Computed values

Task: estimate the r²SCAN+rVV10 result for Nd(HSeO₃)(SeO₃)·2H₂O [P2₁2₁2₁] (remark: 4f levels left out).
Answer: energy above hull (E_hull) 0.0 meV per atom and density 3.85 g/cm3

Task: estimate the r²SCAN+U result for Ra2UAmO6 [C2/m].
Answer: energy above hull (E_hull) 0.0 meV per atom and density 9.64 g/cm3

Task: estimate the r²SCAN+U+rVV10 result for Sr₂PbMnCl₈ [P2/m].
Answer: energy above hull (E_hull) 75 meV per atom, density 3.43 g/cm3 and DFT+SOC formation energy -2.083 eV/atom

Q: What does r2SCAN meta-GGA give for RbHg₂F₅ [Cmcm]?
A: The energy above hull (E_hull) is 37 meV per atom, the cohesion energy is 2.69 eV/atom, the density is 6.30 g/cm3 and the DFT+SOC formation energy is -1.913 eV/atom.

Task: estimate the r²SCAN+rVV10 result for C₃₀H₃₂N₂O₂S₂Si₂ [P1̄].
Answer: energy above hull (E_hull) 285 meV per atom, cohesion energy 4.87 eV/atom and density 1.31 g/cm3

Task: estimate the r2SCAN meta-GGA result for barium selenate [Pnma].
Answer: energy above hull (E_hull) 0.0 meV per atom, cohesion energy 4.53 eV/atom and density 4.90 g/cm3

Q: What does r²SCAN+U give for Sr₄Fe₆O₁₃ [Iba2]?
A: The energy above hull (E_hull) is 26 meV per atom and the density is 5.09 g/cm3.

Task: estimate the r2SCAN meta-GGA result for Na2BeB2O5 [C2/c].
Answer: energy above hull (E_hull) 0.0 meV per atom, cohesion energy 5.81 eV/atom and density 2.53 g/cm3

Task: estimate the r2SCAN meta-GGA result for SrYF₅ [C2/c].
Answer: energy above hull (E_hull) 16 meV per atom, cohesion energy 5.86 eV/atom and density 4.74 g/cm3

Task: estimate the r²SCAN+rVV10 result for Ba₂SrSnS₄ [Imma].
Answer: energy above hull (E_hull) 79 meV per atom, cohesion energy 4.69 eV/atom, density 4.33 g/cm3 and DFT+SOC formation energy -1.917 eV/atom

Q: What does r2SCAN meta-GGA give for YbRhF6 [Fm-3m]?
A: The energy above hull (E_hull) is 67 meV per atom, the cohesion energy is 4.49 eV/atom, the density is 4.69 g/cm3 and the DFT+SOC formation energy is -2.918 eV/atom.

Q: What does r2SCAN meta-GGA give for ScMo₂O₇F [P2/c]?
A: The energy above hull (E_hull) is 0.0 meV per atom, the cohesion energy is 5.93 eV/atom and the density is 4.25 g/cm3.

Q: What does r²SCAN+U give for KMnPuCl₆ [P3̄1c]?
A: The energy above hull (E_hull) is 23 meV per atom and the density is 3.31 g/cm3.

Task: estimate the r²SCAN+U result for Sr2MnNbO6 [I4/m].
Answer: energy above hull (E_hull) 0.0 meV per atom and density 5.57 g/cm3

Task: estimate the r²SCAN+rVV10 result for C10H13IO5S [P-1].
Answer: energy above hull (E_hull) 353 meV per atom, cohesion energy 4.43 eV/atom, density 1.99 g/cm3 and DFT+SOC formation energy -0.219 eV/atom

Task: estimate the r²SCAN+rVV10 result for Rb3LiU3S8 [R-3m].
Answer: energy above hull (E_hull) 36 meV per atom, cohesion energy 4.82 eV/atom, density 4.79 g/cm3 and DFT+SOC formation energy -1.707 eV/atom